DFT results

Crystal & Symmetry & Theory & Result \\
\hline
As$_{3}$Ca$_{4}$La$_{2}$O$_{2}$ & I4/mmm & DFT-r2SCAN & average Bader volume of Ca 13.3 Å3; average Bader volume of La 24.5 Å3; average Bader volume of As 40.1 Å3; average Bader volume of O 15.9 Å3 \\
Ge$_{3}$Ir$_{4}$NiY$_{2}$ & P$\bar{4}$m2 & DFT-r2SCAN & average Bader volume of Y 14.8 Å3; average Bader volume of Ni 12.6 Å3; average Bader volume of Ir 22.0 Å3; average Bader volume of Ge 14.2 Å3 \\
BMg$_{2}$Pd$_{4}$Pt$_{2}$ & I4/mmm & DFT-r2SCAN & average Bader volume of Mg 5.5 Å3; average Bader volume of Pd 18.0 Å3; average Bader volume of Pt 21.2 Å3; average Bader volume of B 5.3 Å3 \\
Sn$_{2}$PdNiBa & I-4m2 & DFT-r2SCAN & average Bader volume of Ba 27.1 Å3; average Bader volume of Ni 18.4 Å3; average Bader volume of Pd 23.1 Å3; average Bader volume of Sn 26.9 Å3 \\
HfSc$_{2}$Zn$_{3}$ & P4/mmm & DFT-r2SCAN & average Bader volume of Sc 12.2 Å3; average Bader volume of Hf 17.2 Å3; average Bader volume of Zn 22.5 Å3 \\
Ca3MgGa3 & Cmcm & DFT-r2SCAN & average Bader volume of Ca 16.2 Å3; average Bader volume of Mg 12.2 Å3; average Bader volume of Ga 39.5 Å3 \\
PtSn6Sb & C2/m & DFT-r2SCAN & average Bader volume of Pt 26.1 Å3; average Bader volume of Sn 29.0 Å3; average Bader volume of Sb 34.0 Å3 \\
Sr2La2MgMnO8 & C2/m & r2SCAN+U & average Bader volume of Sr 16.2 Å3; average Bader volume of La 17.9 Å3; average Bader volume of Mg 4.2 Å3; average Bader volume of Mn 6.6 Å3; average Bader volume of O 13.3 Å3 \\
Na$_{6}$O$_{6}$U & R$\bar{3}$ & DFT-r2SCAN & average Bader volume of Na 8.8 Å3; average Bader volume of U 14.4 Å3; average Bader volume of O 18.3 Å3 \\
Br$_{4}$O$_{2}$PuRb$_{2}$ & C2/m & r2SCAN+U & average Bader volume of Rb 29.7 Å3; average Bader volume of Pu 16.5 Å3; average Bader volume of O 19.9 Å3; average Bader volume of Br 41.9 Å3 \\
Bi$_{2}$Rb$_{3}$SbTe$_{6}$ & C2/m & r2SCAN+rVV10 & average Bader volume of Rb 30.2 Å3; average Bader volume of Bi 26.8 Å3; average Bader volume of Sb 25.6 Å3; average Bader volume of Te 47.3 Å3 \\
FrSnSb & P63mc & r2SCAN+rVV10 & average Bader volume of Fr 45.1 Å3; average Bader volume of Sn 38.2 Å3; average Bader volume of Sb 42.2 Å3 \\